Crystal; Space group; System; Theory; Remark; Result
Ba2Au4BiSb3; #115; -; r2SCAN+rVV10; -; density 10.1 g/cm³
VSe4Br; #15; -; r2SCAN + SOC; -; "valence spin splitting 0.00 meV; valence spin splitting coefficient α 0.00 eV Å; conduction spin splitting 0.00 meV; conduction spin splitting coefficient α 0.00 eV Å"
C7H14ClN10NdO6; #2; vacancy on the H sublattice, Wyckoff 2i, at 0.48 0.34 0.74 in direct coordinates; hybrid DFT (HSE06); 4f levels left out; "transition level above valence band (0/-1) 2.05 eV; transition level below conduction band (0/-1) 3.28 eV"
HfTi2SiO8; Pmmn; -; DFT-PBEsol; -; "onset of strong absorption (10 per μm) 2.830 eV; reflectance at 589 nm 21.13 %; refractive index at 589 nm 2.702; extinction coefficient at 589 nm 0.005; refractive index at 193 nm 2.242; extinction coefficient at 193 nm 1.212"
TaW3Si8; #12; applied [001]–[010] shear of +3.6%; DFT-PBEsol; -; "density of states within about 0.4 eV of the Fermi level 0.216 states/eV per atom; energy relative to the unstrained cell 10.28 meV/atom; shear stress 6.650 GPa"
alpha-Ga4GeO8; C2/m; -; DFT (r2SCAN); -; distance to the next valence band 0.22 eV
Al3SbAs2; #164; P3m1 ordering, 33% unlike pairs; TM; -; volume 19 Å³ per atom
CaCuScTe2Se; Cmcm; holes; r2SCAN + SOC; The undoped crystal's own electrons and holes change the coefficient by 10 μV/K or more up to 10¹⁸ per cm³ at 600 K and up to 10¹⁹ at 900 K, and the second set's often at heavier doping and lower temperature too. Those values hang on the gap, and on giving electrons and holes the same relaxation time. r2SCAN usually makes a gap too narrow. HSE06 gives these bands a gap of 0.84 eV; highest power factor over relaxation time (with a coefficient of at least 100 microvolt per K, 300 K) 3.6 ×10¹⁰ W/(m K² s)
orthorhombic silver aluminium oxide; -; (210) face; DFT (r2SCAN); may be polar; surface energy 1.3 J/m²
CaLaSn2; Amm2; -; DFT (r2SCAN); -; "states at the Fermi level per eV per atom of its element (Ca 3d) 0.50; states at the Fermi level per eV per atom of its element (La 5d) 1.10; states at the Fermi level per eV per atom of its element (La 4f) 0.084; states at the Fermi level per eV per atom of its element (Sn 5s) 0.017; states at the Fermi level per eV per atom of its element (Sn 5p) 0.37"
AsO2 (arsenic dioxide); #62; -; r2SCAN+rVV10; -; "rms displacement at 298 K (As, a) 0.096 Å; rms displacement at 298 K (As, b) 0.090 Å; rms displacement at 298 K (As, c) 0.097 Å; rms displacement at 298 K (O, a) 0.117 Å; rms displacement at 298 K (O, b) 0.116 Å; rms displacement at 298 K (O, c) 0.115 Å"
MnTi2SbO8; Cmmm; -; r2SCAN+U; -; "quadrupole coupling size (Ti) 18.0 MHz; highest NQR line (Ti) 3.62 MHz; field gradient Vzz (Sb) -6.32 ×10²¹ V/m²; field gradient's asymmetry (Sb) 0.34; quadrupole coupling size (Sb) 83.0 MHz; highest NQR line (Sb) 24.4 MHz"
C12H8Br2S; #7; -; r2SCAN+rVV10; -; formation energy 0.1 eV per atom
RbSrBO3; #194; -; DFT (r2SCAN); -; "density 4.10 g/cm³; energy above competing phases 22 meV/atom; cohesive energy 5.57 eV/atom"
ZrCoGe; #129; -; DFT (r2SCAN); -; "plasma frequency 2.91 eV; rms Fermi velocity 3.43 ×10⁵ m/s; resistivity times mean free path 21.7 ×10⁻¹⁶ Ω m²; lowest plasma frequency 1.90 eV; highest plasma frequency 3.30 eV; resistivity times mean free path along best axis 17.3 ×10⁻¹⁶ Ω m²"
ordered ZnGe0.5Si0.5N2; #4; p-type conduction; r2SCAN + SOC; -; "Seebeck coefficient at 300 K (doping 1e+18 per cm³) 696 μV/K; Seebeck coefficient at 300 K (doping 1e+19 per cm³) 499 μV/K; Seebeck coefficient at 300 K (doping 1e+20 per cm³) 310 μV/K; Seebeck coefficient at 300 K (doping 1e+21 per cm³) 154 μV/K"